| Formula | Space group | Theory | Result |
|---|---|---|---|
| MgZnGe2P4 | I-4 | hybrid DFT (HSE06) | unit cell volume 336.4 Å³; number of formula units Z 2 |
| monoclinic Hf₃Zr₃C₂P₂ | Cm | DFT-PBEsol | unit cell volume 317.0 Å³; number of formula units Z 2; volume per atom 15.85 Å³ |
| orthorhombic lead metastannate | Amm2 | DFT-PBE | unit cell volume (Z = 2) 142.9 Å³ |
| orthorhombic YReO₄ | Cmcm | DFT (r2SCAN) | cell volume 313.7 Å³; number of atoms in the cell 24; volume per atom 13.07 Å³ |
| erbium titanate pyrochlore | - | r2SCAN+rVV10 | cell volume V (Z = 8) 1002 Å³; volume per atom 11.39 Å³ |
| NaLaHf2Te6 | Amm2 | MACE-MPA-0 (machine-learned potential) | cell volume (20 atoms) 719.9 Å³ |
| orthorhombic RuOsIr₄Zn₂Ga₄Ge₄ | Pnn2 | DFT (r2SCAN) | cell volume 481.3 Å³; number of formula units Z 2 |
| Ca2Ir3As4 | Fmmm | DFT (r2SCAN) | volume of the conventional unit cell 707.0 Å³; number of formula units Z 4 |
| Mg2PtGe | P63/mmc | DFT (r2SCAN) | unit cell volume 140.8 Å³; number of formula units Z 2 |
| monoclinic Ba₂ThCu₂S₅ | C2/m | DFT (r2SCAN) | unit-cell volume (Z = 2) 480.5 Å³ |
| rock-salt hafnium nitride | Fm3̄m | DFT (LDA) | unit cell volume 89.43 Å³; number of formula units Z 4 |
| α-MgH2 | P42/mnm | vdW-DF2 | unit cell volume 61.98 Å³; number of atoms in the cell 6 |
| TiAl | P-6m2 | PET-OMat-S (machine-learned potential) | volume of the conventional unit cell (Z = 1) 33.22 Å³ |
| orthorhombic potassium plumbite | Immm | AM05 | unit cell volume (Z = 2) 231.3 Å³ |
| tetragonal BeAg₂GeS₄ | I4̄ | mBEEF | cell volume (Z = 2) 318.1 Å³ |
| NaH | Fm-3m | DFT-PBE | cell volume V (8 atoms) 113.3 Å³; volume per atom 14.17 Å³ |
| CsZnI3 | Cmc21 | hybrid DFT (HSE06) | unit cell volume (20 atoms) 987.5 Å³ |
| SrMg2Sb2 | P-3m1 | DFT (r2SCAN) | unit cell volume (5 atoms) 151.8 Å³ |
| monoclinic LiCdInSe₃ | Cm | hybrid DFT (HSE06) | unit cell volume 326.0 Å³; number of formula units Z 2 |
| Zn2GaMg | Pmma | DFT-PBEsol | conventional cell volume 130.1 Å³; number of atoms in the cell 8 |
| DyCu2Al2 | I4/mmm | DFT-PBEsol | cell volume (Z = 2) 167.2 Å³; volume per atom 16.72 Å³ |
| monoclinic InGa₃P₄ | Pm | PET-OMat-S (machine-learned potential) | conventional cell volume 177.7 Å³; number of formula units Z 1 |
| cubic TiCu₂Ga | F4̄3m | DFT-PBEsol | cell volume (16 atoms) 210.5 Å³; volume per atom 13.16 Å³ |
| trigonal Li₂CuN | P3̄m1 | hybrid DFT (HSE06) | cell volume V 42.72 Å³; number of atoms in the cell 4; volume per atom 10.68 Å³ |
| Re3B | Cmcm | vdW-DF2 | unit cell volume 212.6 Å³; number of formula units Z 4 |
| orthorhombic BiSc₃Te₂ | Immm | r2SCAN+rVV10 | unit cell volume (12 atoms) 308.3 Å³ |
| trigonal Sn₂SSe₃ | P3̄m1 | optB88-vdW | unit cell volume 305.5 Å³; number of formula units Z 2 |
| Al4Sb3P | P-43m | PET-OMAD-S (machine-learned potential) | unit-cell volume 213.5 Å³; number of atoms in the cell 8 |
| Cd2(PO4)(OH) | P-1 | DFT (r2SCAN) | cell volume (18 atoms) 236.7 Å³; volume per atom 13.15 Å³ |
| monoclinic NiRuSb₄ | P2/m | DFT (r2SCAN) | cell volume V 128.6 Å³; number of formula units Z 1 |
| cubic Ta₃I₄Cl₃ | Pa3̄ | rev-vdW-DF2 | unit-cell volume (Z = 8) 2312 Å³ |
| orthorhombic Hf₂ZrNi₄Si₄ | Immm | hybrid DFT (HSE06) | conventional cell volume (Z = 2) 306.4 Å³ |